Calculated properties

| Compound | Symmetry | Theory | Result |
|---|---|---|---|
| Ca4Bi2O9 | P-3c1 | r2SCAN, harmonic | lowest optical phonon at Γ (negative if imaginary) by r2SCAN 65 cm⁻¹; highest phonon at Γ without the LO shift by r2SCAN 604 cm⁻¹; lowest phonon among the waves that double the cell (negative if imaginary) by r2SCAN 33 cm⁻¹; most imaginary phonon (negative, or 0 if there is none) by r2SCAN 0 cm⁻¹; top of the phonon spectrum by r2SCAN 611 cm⁻¹; mean phonon frequency by r2SCAN 313 cm⁻¹ |
| Zn6Ga12Sn intermetallic | No. 166 | DFT-r2SCAN | unscreened plasma energy of free electrons 6.20 eV; least unscreened plasma energy over polarisations 6.15 eV; lowest plasmon 13.49 eV; plasmonic quality −ε1/ε2 at 633 nm 1.4; sunlight absorbed by an opaque piece 14 %; daylight through a 10 nm film 11 % |